Simulation summary

tetragonal Li4Cu2GaGe (space group P-4m2) by DFT-r2SCAN => resistivity times mean free path along worst axis 13.6 ×10⁻¹⁶ Ω m²
MoZnSn4 (space group I4/mcm) by DFT-r2SCAN => resistivity times mean free path along worst axis 26.3 ×10⁻¹⁶ Ω m², spin polarisation of current -25 %
tetragonal ScMg2Rh4In (space group P4/mmm) by DFT-r2SCAN => resistivity times mean free path along worst axis 14.8 ×10⁻¹⁶ Ω m²
triclinic BaAg2IrBr8 (space group P-1) by r2SCAN+rVV10 => resistivity times mean free path along worst axis 152 ×10⁻¹⁶ Ω m²
orthorhombic MgCr2B6 (space group Immm) by DFT-r2SCAN => resistivity times mean free path along worst axis 25.4 ×10⁻¹⁶ Ω m²
monoclinic Ir3S4 (space group C2/m) by DFT-r2SCAN => resistivity times mean free path along worst axis 89.4 ×10⁻¹⁶ Ω m²
monoclinic La6Sb2TeSe3 (space group C2/m) by r2SCAN+rVV10 => resistivity times mean free path along worst axis 29.8 ×10⁻¹⁶ Ω m²
tetragonal Rh2IrPt9 (space group P4/mmm) by DFT-r2SCAN => resistivity times mean free path along worst axis 5.19 ×10⁻¹⁶ Ω m², spin polarisation of current -11 %
La8Bi4AsTe3 (space group R-3m) by r2SCAN+rVV10 => resistivity times mean free path along worst axis 27.4 ×10⁻¹⁶ Ω m²
tetragonal Ni14AlSi (space group P4/mmm) by DFT-r2SCAN => resistivity times mean free path along worst axis 11.8 ×10⁻¹⁶ Ω m², spin polarisation of current 48 %
orthorhombic EuPd2Ge (space group Pnma) by DFT-r2SCAN => resistivity times mean free path along worst axis 27.1 ×10⁻¹⁶ Ω m²
orthorhombic HfTa5 (space group Cmmm) by DFT-r2SCAN => resistivity times mean free path along worst axis 8.30 ×10⁻¹⁶ Ω m²